| Formula | Symmetry | Method | Result |
|---|---|---|---|
| 3C-silicon carbide | - | optB86b-vdW | conventional cell volume 83.67 Å³; number of atoms in the cell 8 |
| Hf₄N₃ | C2/m | HSE06 hybrid DFT | volume of the conventional unit cell (Z = 2) 184.9 Å³ |
| PbNpOsO6 | P-31c | r2SCAN+U | unit cell volume (Z = 2) 275.9 Å³; volume per atom 15.33 Å³ |
| PoBiBr | P3m1 | r2SCAN+D3(BJ) | cell volume V 107.4 Å³; number of atoms in the cell 3; volume per atom 35.82 Å³ |
| cubic HfO2 | Fm-3m | r2SCAN meta-GGA | volume of the unit cell 127.5 Å³; number of formula units Z 4 |
| Ni5InGa2 | I4/mmm | r2SCAN meta-GGA | cell volume (Z = 2) 196.3 Å³ |
| K₂Pb₈Rb₅ | R3̄m | r2SCAN meta-GGA | unit cell volume (hexagonal axes) 1984 Å³; number of atoms in the cell 45 |
| B₂LaScSe₆ | R3̄ | MACE-MPA-0 (machine-learned potential) | conventional cell volume (hexagonal axes, 30 atoms) 771.3 Å³ |
| Au₂PbTh | Fm3̄m | r2SCAN meta-GGA | unit-cell volume 381.1 Å³; number of atoms in the cell 16 |
| Co₃Ni₅ | Cmmm | PET-OMat-S (machine-learned potential) | unit cell volume (16 atoms) 172.8 Å³ |
| Br₂FHRb₄ | P2/m | r2SCAN meta-GGA | volume of the unit cell 258.0 Å³; number of formula units Z 1 |
| Rb2In3 | I4/mmm | r2SCAN meta-GGA | volume of the unit cell (Z = 4) 762.0 Å³ |
| W2RuAl3 | P63/mmc | r2SCAN meta-GGA | cell volume V (12 atoms) 171.8 Å³ |
| MnO₈Pb₂Sb | C2/m | r2SCAN meta-GGA | unit cell volume 300.0 Å³; number of atoms in the cell 24 |
| Cl₆TeTl₂ | Fd3̄m | r2SCAN+rVV10 | unit cell volume (72 atoms) 6060 Å³ |
| Ba₁₂Br₅F₁₉ | P6̄2m | r2SCAN meta-GGA | volume of the unit cell (36 atoms) 757.4 Å³ |
| Pt₂SbSn | Pnma | r2SCAN meta-GGA | cell volume V 328.6 Å³; number of formula units Z 4 |
| ordered Mg₀.₅Zn₀.₅SnAs₂ | I4̄ | vdW-DF2 | unit-cell volume 475.4 Å³; number of atoms in the cell 16 |
| AuCu3-type In₃Sc | Pm3̄m | DFT (PBE) | volume of the unit cell (4 atoms) 93.92 Å³ |
| BiLi₂O₆Ta | R3 | MACE-MPA-0 (machine-learned potential) | unit cell volume (hexagonal axes) 348.3 Å³; number of formula units Z 3 |
| O₇SrW₂ | P2₁/c | r2SCAN meta-GGA | unit cell volume (40 atoms) 584.0 Å³ |
| AlBiC₂Ti₄ | P6̄m2 | r2SCAN meta-GGA | unit-cell volume 119.0 Å³; number of formula units Z 1 |
| antiperovskite InNSc₃ | Pm3̄m | CHGNet 0.3.0 (machine-learned potential) | unit cell volume 89.48 Å³; number of atoms in the cell 5 |
| PbZn3Se2Te2 | Cm | SevenNet-l3i5+D3(BJ) (machine-learned potential) | volume of the unit cell (16 atoms) 447.6 Å³ |